Simulation summary

When I2 O8 Rb1 V1 (space group P1̄, no. 2) (T = 300 K) is calculated with r2SCAN meta-GGA, the median group velocity of heat-carrying phonons along the direction of highest thermal conductivity is 1.3 km/s and the median phonon scattering time for heat-carrying modes in the direction of best heat conduction is 3.6 ps.
We ran r2SCAN meta-GGA on Ag1 As1 Ca1 O4 (space group Cmcm, no. 63) (T = 300 K) and found that its median speed of heat-carrying phonons along the lowest-κ direction is 1.7 km/s and its median lifetime of phonons carrying heat along the worst-conducting direction is 4.1 ps.
When N1 Sr1 (space group C2/m, no. 12) (T = 300 K) is calculated with r2SCAN meta-GGA, the median group velocity of heat-carrying phonons along the direction of highest thermal conductivity is 1.9 km/s.
When Pt1 Se2 (space group R3̄m, no. 166) (T = 300 K) is calculated with r2SCAN+rVV10, the median speed of heat-carrying phonons along the lowest-κ direction is 1.0 km/s and the median lifetime of phonons carrying heat along the worst-conducting direction is 87 ps.